Calculated properties

| Formula | Symmetry | Theory | Result |
|---|---|---|---|
| zinc blende BP | - | r2SCAN | unit cell volume 93.08 Å³; number of formula units Z 4 |
| Ti3PO2 | P-3m1 | r2SCAN | unit cell volume (Z = 1) 69.90 Å³ |
| CdZn7S5Se3 | P3m1 | optB88-vdW | unit cell volume 357.6 Å³; number of formula units Z 1 |
| LaBi2SbS6 | P2_1/m | r2SCAN+rVV10 | unit cell volume 519.2 Å³; number of formula units Z 2 |
| Cu3AsSe2S2 | C2 | HSE06 | unit cell volume (16 atoms) 319.7 Å³ |
| ZB InP | - | LDA | unit cell volume (Z = 4) 198.5 Å³ |
| CaMgBe4P4 | P2/m | r2SCAN | unit cell volume (10 atoms) 151.7 Å³ |
| LaYAl2O6 | P-3m1 | HSE06 | unit cell volume (10 atoms) 125.5 Å³; volume per atom 12.55 Å³ |
| ErSc3In2N6 | P3m1 | HSE06 | unit cell volume 145.7 Å³; number of atoms in the cell 12 |
| GeC | Pmma | r2SCAN | unit cell volume 97.99 Å³; number of atoms in the cell 8 |
| Cs3Cu2I5 | Pnma | rVV10 | unit cell volume 1674 Å³; number of atoms in the cell 40 |
| Tl2WO6 | Pbcn | r2SCAN+rVV10 | unit cell volume (36 atoms) 466.2 Å³ |
| IrPtCu | P4/nmm | HSE06 | unit cell volume 82.17 Å³; number of atoms in the cell 6 |
| ZrHf5N6 | C2/m | PBEsol | unit cell volume 276.2 Å³; number of atoms in the cell 24; volume per atom 11.51 Å³ |
| yttrium gallium garnet (Y3Ga5O12) | - | r2SCAN0 | unit cell volume (Z = 8) 1819 Å³; volume per atom 11.37 Å³ |
| Sr3GaAs3 | Pnma | r2SCAN+rVV10 | unit cell volume 1589 Å³; number of formula units Z 8 |